Computed values

compound & space group & functional & result \\
\hline
trigonal Cu$_{11}$GeS$_{15}$Se$_3$Zn$_6$ & #157 & r2SCAN & cell volume V (36 atoms) 672.8 Å³ \\
YMn2O4 & R3m & r2SCAN & unit cell volume (hexagonal axes, Z = 3) 266.5 Å³ \\
rhombohedral O$_4$SnZn$_2$ & #148 & r²SCAN+rVV10 & volume of the unit cell (hexagonal axes) 1610 Å³; number of formula units Z 18 \\
trigonal CHf$_2$NNb$_2$ & #156 & OFR2 & unit cell volume (Z = 1) 87.49 Å³ \\
trigonal N$_2$OZr$_6$ & #162 & r²SCAN+rVV10 & unit cell volume (9 atoms) 145.9 Å³; volume per atom 16.21 Å³ \\
monoclinic FMnO$_4$S & #15 & r²SCAN+U & unit cell volume 664.7 Å³; number of formula units Z 8 \\
tetragonal AgAl$_2$Pt$_2$Ru & #115 & HSE06 & unit cell volume 104.6 Å³; number of formula units Z 1 \\
trigonal FeMnSe$_2$ & #164 & r2SCAN & unit cell volume (4 atoms) 74.40 Å³ \\
Sr2Pt13Au4 & C2/m & r2SCAN & unit cell volume 681.0 Å³; number of formula units Z 2 \\
tetragonal CoFeNi$_3$Pt$_3$ & #115 & LDA & unit cell volume (8 atoms) 97.20 Å³ \\
orthorhombic GaInLi$_2$P$_4$Zn$_2$ & #25 & r2SCAN & conventional cell volume (10 atoms) 184.7 Å³ \\
trigonal Ba$_3$CdO$_9$Ta$_2$ & #164 & HSE06 & volume of the conventional unit cell (15 atoms) 217.5 Å³; volume per atom 14.50 Å³ \\
trigonal Fe$_7$Pd$_2$ & #164 & SevenNet-l3i5 (machine-learned potential) & conventional cell volume (9 atoms) 114.4 Å³ \\
cubic Fe$_4$HfY & #216 & PET-OMat-S (machine-learned potential) & conventional cell volume 356.3 Å³; number of atoms in the cell 24 \\
orthorhombic CoIrMo$_2$Ru$_2$Si$_6$ & #42 & HISS & unit cell volume 709.6 Å³; number of atoms in the cell 48; volume per atom 14.78 Å³ \\
tetragonal Si$_4$Ta$_3$Te$_4$Zr & #107 & LDA & conventional cell volume (24 atoms) 491.6 Å³ \\
cubic GaH$_6$Na$_3$ & #225 & r²SCAN+D3(BJ) & cell volume (Z = 4) 453.2 Å³ \\
rhombohedral S$_5$SnSr$_4$ & #166 & PBEsol0 & unit cell volume (hexagonal axes, Z = 3) 786.5 Å³; volume per atom 26.22 Å³ \\
cubic NbW & #227 & optPBE-vdW & unit cell volume 272.6 Å³; number of atoms in the cell 16 \\
tetragonal CeKSe$_4$ & #125 & r²SCAN+rVV10 & cell volume 334.8 Å³; number of atoms in the cell 12 \\
triclinic F$_5$NiOV & #1 & r²SCAN+U+rVV10 & volume of the conventional unit cell 91.52 Å³; number of formula units Z 1 \\
tetragonal Al$_2$CoSc & #123 & MS-B86bl & unit cell volume (Z = 1) 61.84 Å³ \\
cubic AsB & #225 & PET-MAD-S 1.6 (machine-learned potential) & conventional cell volume 95.78 Å³; number of atoms in the cell 8 \\
tetragonal BaP$_2$W$_2$ & #139 & r2SCAN & conventional cell volume 209.3 Å³; number of atoms in the cell 10 \\